Calculated properties

| crystal | space group | case | method | result |
|---|---|---|---|---|
| CGe₁₃Si₂ | No. 156 | -1% equibiaxial strain in (0001) | HSE06 hybrid DFT | calculated energy gap 0.0 eV |
| W₄VO₁₂ | No. 69 | - | r2SCAN+U | elastic stiffness constant C11 550 GPa; elastic stiffness constant C12 0.2 GPa; elastic stiffness constant C13 -3.8 GPa; elastic stiffness constant C22 314 GPa; elastic stiffness constant C23 175 GPa; elastic stiffness constant C33 330 GPa |